First-principles data

1. Mg$_2$Zn$_5$ (#72): r2SCAN hyperbolic window width 0.00 eV, ⟨ε$_2$^inter⟩ (800–2500 nm) 62